Calculated properties

When Cu2O4Zn (I4_1/amd, tetragonal) (temperature: 300) is calculated with Boltzmann equation in r²SCAN+U, the average κ_lat (r2SCAN+U, 300 K) is 24.2 W m-1 K-1, the r2SCAN+U BTE phonon thermal conductivity κph in the direction of poorest heat conduction at 300 K is 7.14 W m-1 K-1, the ratio of maximum to minimum directional lattice thermal conductivity at 300 K from the Boltzmann transport equation with r2SCAN+U is 4.59, the mean relative phonon linewidth at 300 K (BTE, r2SCAN+U) is 1.19 % and the κC/(κP + κC) at T = 300 K (r2SCAN+U phonon BTE) is 2.12 %.